Computed values

We ran DFT (r2SCAN) on TaMoIr2Co4 in Amm2 and found that its cell volume is 205.7 Å³ and its number of atoms in the cell is 16.